DFT results

1. ScFe2GeC (Cmcm): HSE06 (remark: doubtful) conventional cell volume 272.7 Å³, number of atoms in the cell 20, volume per atom 13.63 Å³
2. Ba4PtP (C2/c): r2SCAN unit cell volume 1146 Å³, number of atoms in the cell 24, volume per atom 47.77 Å³
3. Ti3Al (Fmmm): rev-vdW-DF2 unit cell volume (Z = 4) 262.3 Å³
4. NbIrSn (F-43m): r2SCAN conventional cell volume (Z = 4) 238.6 Å³
5. ordered Mg0.5Zn0.5ZrRh (Imma): LDA cell volume V 389.8 Å³, number of atoms in the cell 24
6. Y2Cu2GeSn (P3m1): HSE06 unit cell volume 121.8 Å³, number of formula units Z 1
7. Rb3AgTe (P63/m): HSE06 unit cell volume (10 atoms) 457.6 Å³
8. wurtzite BeS (P63mc): PBEsol unit cell volume (Z = 2) 56.79 Å³
9. CrGa (I41/amd): r2SCAN (remark: not the ground state; doubtful) conventional cell volume 257.8 Å³, number of formula units Z 8
10. CaAg2GeS4 (I222): HSE06 cell volume V (16 atoms) 357.9 Å³
11. BrF (P1): r2SCAN+rVV10 cell volume (Z = 3) 129.2 Å³
12. low-temperature monoclinic BaBiO3 (P21/c): MACE-MPA-0 (machine-learned potential) volume of the conventional unit cell (20 atoms) 343.8 Å³, volume per atom 17.19 Å³